Simulation summary

Hf6BAs2 (P-62m, no. 189); DFT (r2SCAN); reflectance (450 nm) 52 %; reflectance (550 nm) 56 %; reflectance (633 nm) 58 %; reflectance (650 nm) 58 %
KLaS2(0001) [R-3m] with a V2O5(001) [P21/m] overlayer; r2SCAN+rVV10; work of separation 0.53 J/m²; shortest distance across 2.56 Å; interface dipole 4.50 eV
SrAg2SnSe2S2 (C2, no. 5); r2SCAN+rVV10; bulk over shear modulus 2.89; longitudinal sound speed 3.44 km/s; transverse sound speed 1.67 km/s; mean sound speed 1.88 km/s; Debye temperature 192 K; minimum lattice thermal conductivity 0.44 W/(m K)
Ag2MgGeO4 (I-4, no. 82); DFT (r2SCAN) (remark: signs depend on the cell's orientation); electrons' part of the Pockels coefficient (r63) 6.41 pm/V; electrons' part of the Pockels coefficient (r41) 6.72 pm/V; electrons' part of the Pockels coefficient (r13) -0.18 pm/V; electrons' part of the Pockels coefficient (r51) -0.18 pm/V